Ni2VGa (Fm-3m) by HSEsol -> cell volume 185.6 Å³, number of atoms in the cell 16
HfNb3Ti2 (#2) by r2SCAN -> volume of the unit cell 221.0 Å³, number of atoms in the cell 12
Co2Mo3NiSi3 (#156) by BEEF-vdW -> cell volume V 130.3 Å³, number of formula units Z 1
CoGe3La (#107) by PBEsol -> unit cell volume (Z = 2) 181.1 Å³
MgScSn6 (P4/mmm) by PET-OMat-S (machine-learned potential) -> unit cell volume (8 atoms) 203.8 Å³, volume per atom 25.47 Å³
NbAu (P4/mmm) by r2SCAN -> unit-cell volume 34.77 Å³, number of atoms in the cell 2
AuCu4 (I4/mmm) by PBEsol -> unit cell volume 125.6 Å³, number of formula units Z 2
K2TiF6 (Fm-3m) by HSE06 -> volume of the unit cell (Z = 4) 600.8 Å³
ZnS (R-3m) by r²SCAN+rVV10 -> unit cell volume (hexagonal axes) 240.7 Å³, number of formula units Z 6, volume per atom 20.06 Å³
FeTh4I4 (C2/m) by r²SCAN+rVV10 -> cell volume 1280 Å³, number of formula units Z 4
C22H24O4 (#2) by HSE06+D3(BJ) (remark: doubtful: the cell isn't fully relaxed) -> cell volume 926.7 Å³, number of atoms in the cell 100
ordered Ga0.75Al0.25N (#215) by GFN1-xTB (tight binding) -> cell volume V 102.0 Å³, number of atoms in the cell 8, volume per atom 12.75 Å³